DFT results

crystal  symmetry  method  calculated min. direct gap [eV]
RbFeF4  #57  r2SCAN+U  3.57